DFT results

## Rb2CrCl3F (Immm, no. 71)
r2SCAN+U+rVV10 results
electron density of states mass: 3.0 m_e
effective density of conduction states at 300 K: 1.3e+20 per cm³
distance to the next conduction band of its spin: 1.77 eV
hole mass: 2.1 m_e
hole density of states mass: 8.0 m_e
effective density of valence states at 300 K: 5.6e+20 per cm³

## iron-iodine boracite (Fe3B7O13I) (F-43c, no. 219)
r2SCAN+U results
energy above hull: 6 meV/atom
density: 4.21 g/cm³
formation energy with spin-orbit coupling: -2.330 eV/atom

## LiIn2SbTe2 (I-4m2), +1.5% biaxial strain in the (110) plane
TM results
energy relative to the unstrained cell: 1.240 meV/atom
mean in-plane stress, positive in tension: 0.505 GPa

## MgAg4Ga2 (Fddd, no. 70)
DFT-r2SCAN results
states at the Fermi level per eV per atom of its element (Ag 4d): 0.039
states at the Fermi level per eV per atom of its element (Ga 4s): 0.069
states at the Fermi level per eV per atom of its element (Ga 4p): 0.36

## Rb2Sc2HfS6 (C2/m, no. 12)
r2SCAN+rVV10 results
mean Bader charge (Rb): 0.82 e
mean Bader charge (Sc): 1.88 e
mean Bader charge (Hf): 2.28 e
mean Bader charge (S): -1.28 e

## Cr4Ni (Fmmm, no. 69), (010) facet, 5.8 Å film
DFT-PBEsol results
remark: doubtful
density of states within about 0.2 eV of the Fermi level: 1.195 states/eV per atom
spin polarisation near the Fermi level: 5.41 %
largest spin moment on one atom: 1.165 μB

## Na2Lu3(TeO3)4I3 (P2/c, no. 13)
DFT-r2SCAN results
volume: 17.8 Å³/atom

## Ra2PoF2 (I4/mmm, no. 139)
DFT-HSE06 results
theoretical band gap: 2.60 eV

## ordered Sr0.5Ca0.5O2 (C2/m, no. 12)
r2SCAN shifted to the HSE06 gap results
refractive index at long wavelengths: 1.73
electronic permittivity: 2.98
refractive index at 589 nm: 1.75
birefringence at long wavelengths: 0.187
birefringence at 589 nm: 0.196
Abbe number: 49

## LaWGe3 (P6_3/mmc, no. 194)
DFT-r2SCAN results
states at the Fermi level per eV per atom of its element (La 5d): 0.14
states at the Fermi level per eV per atom of its element (La 4f): 0.11
states at the Fermi level per eV per atom of its element (W 5d): 0.56
states at the Fermi level per eV per atom of its element (Ge 4s): 0.014
states at the Fermi level per eV per atom of its element (Ge 4p): 0.13

## CsGd2CuTeS3 (Cmcm)
r2SCAN+rVV10 results
energy of formation: -1.79 eV/atom

## TlYSn2Cl8 (P-1, no. 2)
r2SCAN+rVV10 results
energy of formation: -1.67 eV/atom